{"formula": "C₁₀H₄ClNO₂S₂", "sg": "Pnma", "xc": "r2SCAN+rVV10", "energy above hull (E_hull) [meV atom⁻¹]": 330, "cohesive energy [eV atom⁻¹]": 5.31, "mass density [g/cm³]": 1.91}
{"formula": "MgGeZn₂O₄", "sg": "Pmm2", "xc": "r²SCAN", "volume per atom [Å3/atom]": 13.3}
{"formula": "C₆H₆N₂O₃", "sg": "P-1", "xc": "r2SCAN+rVV10", "K/μ": 2.31, "longitudinal sound velocity [km/s]": 4.15, "transverse wave speed cT [km/s]": 2.18, "vm [km/s]": 2.43, "characteristic Debye temperature Θ [K]": 344, "minimum lattice thermal conductivity [W/mK]": 1.1}
{"formula": "rock-salt HfN", "case": "spin-orbit: if heavy", "xc": "the Boltzmann equation for a metal (r2SCAN, scaled by Ziman's formula, with PBEsol's spin-orbit correction)", "electrical resistivity due to phonon scattering at 77 K in the Ziman approximation, using r2SCAN with any correction for spin-orbit interaction [uOhm cm]": 2.36}
{"formula": "LiTaRuGe", "sg": "F-43m", "case": "on the lattice of LiTaRuSi", "xc": "PBEsol+DMFT", "maximum PM-phase persistent d-shell moment [Bohr magnetons]": 0.048, "max. d-shell μ_inst [Bohr magnetons]": 1.454}
{"formula": "CsNpSbO₆", "sg": "Imma", "xc": "r2SCAN shifted to the HSE06 gap", "E_onset (direct absorption, α = 1/μm) [eV]": 3.73, "computed absorption edge offset above Eg [eV]": 0.80, "E_onset (direct absorption, α = 10/μm) [eV]": 3.95, "coefficient of direct absorption for 589 nm light [per μm]": 0.00, "η_max of an ideal 0.5 μm thick solar cell (direct transitions only) [%]": 0.5}
{"formula": "Ag2Nb3TeS6", "sg": "Amm2", "xc": "r²SCAN", "Vzz at the Ag nucleus [×10²¹ V/m²]": -9.21, "EFG asymmetry parameter η at the Ag site": 0.74, "Vzz at the Te nucleus [×10²¹ V/m²]": 85.2, "EFG asymmetry parameter η at the Te site": 0.10}
{"formula": "MgZnSe₂", "sg": "Cm", "xc": "r2SCAN and r2SCAN+rVV10", "maximum Pockels coefficient r_max [pm/V]": 1.62, "maximum n³r [pm/V]": 19.2, "highest n³r normalized by the relative permittivity in the field direction [pm/V]": 2.44}